Calculated properties

Compound & Symmetry & Case & Theory & Remark & Result \\
\hline
CuLi3Cl4 & R3m, #160 & - & DFT (r2SCAN) & - & ΔEf -1.69 eV per atom \\
InAu5Sr12 & Immm, #71 & - & DFT (r2SCAN) & - & cell volume per atom 36.5 Å^3/atom \\
P63mc GaN(11-20)/I41/amd In2S3(001) junction & - & - & r²SCAN+rVV10 & - & ideal work of separation (W_sep) 1.46 J m-2; shortest film–substrate distance 2.17 angstrom; dipole potential step across the interface 0.313 eV \\
La3SiN3Se2 & R-3, #148 & - & DFT (r2SCAN) & - & E_above_hull 0.0 meV atom⁻¹; atomization energy per atom 5.93 eV per atom; calculated density 5.68 g/cm³ \\
Fe6La12Sb & Im-3, #204 & double counting: fixed, bands: pbesol, kelvin: 600 & PBEsol+DMFT at 600 K with a fixed double counting, paramagnetic & - & Eg (DMFT, paramagnetic) 0.0 eV; effective mass enhancement from dynamical mean-field theory 2.24; γ_DMFT per f.u. 236.2 mJ/(mol K²); largest screened local moment along one axis from paramagnetic DMFT 1.19 μ_B; highest DMFT-calculated instantaneous local moment along the quantization axis 2.10 μ_B \\
Mg2Ba3As4 & C2/m, #12 & - & r²SCANh & - & cell volume per atom 29.7 Å^3/atom \\
Co2Tb3Ge4 & C2/m, #12 & - & DFT (r2SCAN) & - & calculated density 8.65 g/cm³; E_hull (compound itself excluded from the hull) 16 meV atom⁻¹; DOS(EF) 0.46 per eV per atom \\
CsCePo2 & R-3m & - & hybrid DFT (HSE06) & - & calculated E_gap 1.95 eV \\
SrIn2As2 & P63/mmc & - & r²SCAN+rVV10 & - & VBM-referenced center of mass of the occupied As 4p partial DOS -2.99 eV \\
WBa2O3F4 & Cc, #9 & promethium incorporated on the barium sublattice (Pm_{Ba}), site 4a at 0 0.12 0 & DD-RSH-CAM & further charges may be stable; 4f levels left out & (0/+1) level relative to the valence band maximum 5.87 eV; (0/+1) level's depth below the conduction band minimum 1.53 eV \\
Zr3HfC2 & P-3m1, #164 & - & DFT (r2SCAN) & - & d ln μ/d ln V of the magnetic moment μ -1.99; bulk modulus 124 GPa \\
Ba3Sb2S7 & C2/c, #15 & - & r²SCAN+rVV10 shifted to the HSE06 gap & - & nb(589 nm) 2.48; n (λ = 589 nm, E nearly ⊥ bc) 2.54; index of refraction at 589 nm for light polarized 4° from the c-axis 2.56 \\
InZn3CuS5 & C2221, #20 & - & hybrid DFT (HSE06) & - & calculated minimum direct band gap 2.18 eV; calculated Eg^SOC 2.17 eV; calculated density 4.31 g/cm³; E_hull (compound itself excluded from the hull) 3 meV atom⁻¹ \\
Fm-3m Cu(100)/Pa-3 CoS2(100) junction & - & - & r²SCAN+rVV10 & - & ideal work of separation (W_sep) 1.60 J m-2; shortest film–substrate distance 2.28 angstrom; work function difference (film minus the substrate) -0.182 eV \\
AgO2F & Cmcm, #63 & - & hybrid DFT (HSE06) & - & high-frequency dielectric constant ε∞ 3.34; refractive index 1.83; n_max − n_min 0.168; below-gap reflectance 0.086; electronic polarizability 5.43 Å³ per formula unit \\
In2ScFeO6 & R3, #146 & - & r²SCAN+U & - & CBM effective mass 12.00 mₑ \\
Co5Sc6 & Immm, #71 & - & DFT (r2SCAN) & - & bulk modulus 88 GPa \\
Ga2Cu2SeS3 & C2, #5 & chromium incorporated on the copper sublattice (Cr_{Cu}), in the growth that favours it most & r²SCAN with HSE06 band edges & - & formation energy in the +2 charge state with the Fermi level at the valence band maximum 0.99 eV; formation energy in the +1 charge state with the Fermi level at the valence band maximum 0.44 eV; formation energy in the 0 charge state with the Fermi level at the valence band maximum 1.36 eV \\
Sr2Pd6Si & R-3m & - & DFT (r2SCAN) & - & unscreened Drude plasma frequency ħω_p 3.39 eV; minimum unscreened plasma energy over polarizations 3.32 eV; −ε′/ε″ (633 nm) 0.12; solar absorptivity of the opaque material 47 %; VLT (10 nm film) 29 %; spectral width of the indefinite-permittivity range 0.00 eV \\
kesterite ZnCu2GeS4 & I-4, #82 & iron incorporated on the zinc sublattice (Fe_{Zn}), in the growth that favours it most & r²SCAN with HSE06 band edges & - & formation energy with the Fermi level at midgap -0.03 eV \\
Pmmn CuTe(001)/P21/c La2SiO5(10-1) junction & - & - & r²SCAN+rVV10 & this method failed a lab check: work of separation & ideal work of separation (W_sep) 0.34 J m-2 \\
GaInMn6C2 & Fm-3m, #225 & -1% uniaxial strain along [001] & DFT (r2SCAN) & - & lowest zone-center optical phonon frequency (negative if imaginary) 106.0 1/cm \\
Ag2Sr2Ba3 & C2/m, #12 & - & DFT (r2SCAN) & - & bulk modulus 13 GPa \\
TaK3S4 & Pnma, #62 & - & r²SCAN+rVV10 & - & ΔEf -1.48 eV per atom \\
La(111) on B-ended Ta2B(001) (CuAl2 structure) & - & - & r²SCAN+rVV10 & - & separation work 3.08 J m-2; adhesion energy Wad (capped at twice the metal's surface energy) 1.70 J m-2; equilibrium wetting angle θeq 0 degrees; interface distance d_int 2.06 angstrom \\
gamma-MoC & P-6m2, #187 & -1% biaxial strain in the (0001) plane & DFT-PBEsol & - & cell volume per atom 10.0 Å^3/atom \\
rocksalt VN & - & - & DFT (r2SCAN) & - & mean combined spin moment of each V atom and the polarization it induces 1.26 μ_B \\
NiO4F2 & Pca21, #29 & - & r²SCAN+rVV10 and HSE06 & - & high-frequency dielectric constant ε∞ 2.46; ionic dielectric constant 0.92; refractive index 1.57; n_max − n_min 0.183; below-gap reflectance 0.049; electronic polarizability 6.99 Å³ per formula unit \\
P63/mmc C(0001) on P21/c XeF3(010), fit 2 & - & - & r²SCAN+rVV10 & this method failed a lab check: work of separation & ideal work of separation (W_sep) 0.242 J m-2 \\
CsNdSe2O6 & C2/c, #15 & - & DFT (r2SCAN) & - & O 2p orbital occupancy per atom 4.9; VBM-referenced center of mass of the occupied O 2p partial DOS -2.35 eV \\
Ba2GeO4 & Fddd, #70 & - & r²SCAN+rVV10 & - & hole effective mass mh* harmonically averaged over directions 2.006 mₑ \\
Ti2Mo2S7Te & P3m1 & Zr substituting for Ti (3-fold site), 1 in 8 & DFT (r2SCAN) & doubtful: it includes the strain energy of another functional's geometry & energy of substitution -0.11 eV \\